First-principles data

| Crystal | Space group | Method | Result |
|---|---|---|---|
| MoSi<sub>4</sub>Ti | P2/c, #13 | GGA-PBEsol | volume of the unit cell 162.5 Å³; number of atoms in the cell 12 |
| ordered CsCl<sub>0.8</sub>I<sub>0.2</sub> | P4/mmm, #123 | PET-OMAD-S (machine-learned potential) | volume of the unit cell 417.7 Å³; number of atoms in the cell 10 |
| HfOSc<sub>3</sub> | P4/mmm, #123 | r2SCAN+rVV10 | volume of the unit cell 92.30 Å³; number of formula units Z 1; volume per atom 18.46 Å³ |
| IrRu<sub>5</sub> | R32, #155 | SevenNet-l3i5 (machine-learned potential) | volume of the unit cell (hexagonal axes, 18 atoms) 252.8 Å³ |
| SrCa3SiGe | P1 | GGA-PBEsol | volume of the unit cell (24 atoms) 677.5 Å³ |
| Bi<sub>2</sub>Se<sub>3</sub>Te<sub>3</sub>Y<sub>2</sub> | Cm, #8 | PBE+D3(BJ) | volume of the unit cell 608.1 Å³; number of formula units Z 2 |
| C<sub>5</sub>H<sub>4</sub>NI | Fdd2, #43 | r2SCAN+rVV10 | volume of the unit cell (88 atoms) 1119 Å³ |
| Tl2CaBr8 | C2/m | r2SCAN+rVV10 | volume of the unit cell (Z = 2) 757.5 Å³ |
| Tc3Ir | P63/mmc | r²SCAN | volume of the unit cell 113.1 Å³; number of atoms in the cell 8; volume per atom 14.14 Å³ |
| cubic SrHfO3 | Pm-3m | LDA | volume of the unit cell 67.41 Å³; number of atoms in the cell 5 |
| AgInZr<sub>6</sub> | Pm-3, #200 | r²SCAN | volume of the unit cell 174.5 Å³; number of atoms in the cell 8 |
| Tl2PtCl5Br | I4mm | HSE06 | volume of the unit cell (18 atoms) 515.1 Å³ |
| Ni2CuSi4 | R-3m | r²SCAN | volume of the unit cell (hexagonal axes, Z = 3) 276.8 Å³ |
| TiMo2 | Fmmm | r²SCAN | volume of the unit cell 189.9 Å³; number of formula units Z 4 |
| As<sub>2</sub>BaSr<sub>2</sub> | P-3m1, #164 | revPBE0 | volume of the unit cell 186.1 Å³; number of formula units Z 1 |
| Ge8SSe3Te4 | R-3m | GAM | volume of the unit cell (hexagonal axes) 1295 Å³; number of formula units Z 3 |
| C<sub>2</sub>Ga<sub>2</sub>NbZr<sub>3</sub> | P-6m2, #187 | GGA-PBEsol | volume of the unit cell (Z = 2) 254.7 Å³ |
| ordered Hf<sub>0.5</sub>Ti<sub>0.5</sub>Ge | P2/m, #10 | optB88-vdW | volume of the unit cell (4 atoms) 71.01 Å³ |
| ordered Hf<sub>0.75</sub>Zr<sub>0.25</sub>Se<sub>2</sub> | P2/m, #10 | r2SCAN+D3(BJ) | volume of the unit cell (12 atoms) 302.4 Å³ |
| AuInSn3 | Cc | revPBE | volume of the unit cell (20 atoms) 544.9 Å³ |
| GaLa<sub>2</sub>Se | R-3m, #166 | LDA | volume of the unit cell (hexagonal axes, 12 atoms) 335.7 Å³; volume per atom 27.98 Å³ |
| Ba3LaIr2O9 | P63/mmc | r²SCAN | volume of the unit cell 462.3 Å³; number of atoms in the cell 30; volume per atom 15.41 Å³ |
| In4NPAs2 | P3m1 | r²SCAN | volume of the unit cell 194.9 Å³; number of atoms in the cell 8 |
| Au<sub>4</sub>CsSb<sub>2</sub> | I4/mmm, #139 | r2SCAN+rVV10 | volume of the unit cell (14 atoms) 436.5 Å³ |
| Pb2TiSnO6 | Pmm2 | SevenNet-l3i5 (machine-learned potential) | volume of the unit cell (10 atoms) 137.9 Å³ |
| Cs2OsCl2Br4 | I4/mmm | SevenNet-0 (machine-learned potential) | volume of the unit cell 655.4 Å³; number of formula units Z 2; volume per atom 36.41 Å³ |
| ordered Ga<sub>0.75</sub>Al<sub>0.25</sub>Sb<sub>0.25</sub>As<sub>0.75</sub> | Pm, #6 | PET-OMat-S (machine-learned potential) | volume of the unit cell 201.7 Å³; number of atoms in the cell 8; volume per atom 25.22 Å³ |
| YFeOs | Pnma | r²SCAN | volume of the unit cell (Z = 4) 220.1 Å³ |
| SrZn2N2 | P-3m1 | SevenNet-0 (machine-learned potential) | volume of the unit cell 69.17 Å³; number of atoms in the cell 5; volume per atom 13.83 Å³ |
| Cu<sub>3</sub>P<sub>2</sub>Sc | P-3m1, #164 | PET-OMat-S (machine-learned potential) | volume of the unit cell (6 atoms) 83.91 Å³; volume per atom 13.99 Å³ |
| RhIrO4 | P21/c | GGA-PBEsol | volume of the unit cell (Z = 2) 124.6 Å³; volume per atom 10.38 Å³ |
| C4N6 | Cmce | r²SCAN | volume of the unit cell 588.4 Å³; number of atoms in the cell 40 |